{"formula": "Br2NbS2", "sg": "C2/m, monoclinic", "xc": "r2SCAN+D4, averaged at 300 K", "direction-averaged hole mass [m0]": 3.14}
{"formula": "Bi2O2(TeO3)", "sg": "Aem2", "xc": "r2SCAN+rVV10, averaged at 300 K", "direction-averaged hole mass [m0]": 1.85}
{"formula": "Al2CdSe4", "sg": "Fd-3m, cubic", "xc": "a calculation of effective masses (r2SCAN on HSE06's structure, without spin-orbit coupling)", "direction-averaged hole mass [m0]": 0.64, "electron density-of-states effective mass [m0]": 0.12, "minimum directional electron effective mass [m0]": 0.13, "electron effective mass in the heaviest direction [m0]": 0.13, "interband spacing to the next-higher band at the electron band edge [eV]": 0.23, "hole density-of-states effective mass [m0]": 5.24}
{"formula": "Ga2O4Zn", "sg": "I-42d, tetragonal", "xc": "r2SCAN, averaged at 300 K", "direction-averaged hole mass [m0]": 5.14}
{"formula": "Ba2LuTaO6", "sg": "Fm-3m", "xc": "a calculation of effective masses (r2SCAN on HSE06's structure, without spin-orbit coupling)", "direction-averaged hole mass [m0]": 1.82, "electron density-of-states effective mass [m0]": 2.41, "minimum directional electron effective mass [m0]": 0.66, "electron effective mass in the heaviest direction [m0]": 0.66, "interband spacing to the next-higher band at the electron band edge [eV]": 0.00, "hole density-of-states effective mass [m0]": 5.76}
{"formula": "AlBa2BiO6", "sg": "Fm-3m, cubic", "xc": "a calculation of effective masses (r2SCAN on HSE06's structure, without spin-orbit coupling)", "direction-averaged hole mass [m0]": 1.85, "electron density-of-states effective mass [m0]": 0.16, "minimum directional electron effective mass [m0]": 0.17, "electron effective mass in the heaviest direction [m0]": 0.17, "interband spacing to the next-higher band at the electron band edge [eV]": 5.00, "hole density-of-states effective mass [m0]": 6.26}
{"formula": "KTlBi2S4", "sg": "Imma", "xc": "r2SCAN+rVV10, averaged at 300 K", "direction-averaged hole mass [m0]": 0.19}
{"formula": "TlCl", "sg": "Pm-3m", "xc": "r2SCAN+rVV10, averaged at 300 K", "direction-averaged hole mass [m0]": 0.46, "measured": "hole mass = 0.58 m_e (CsCl structure, along parallel, polaron mass, X point)"}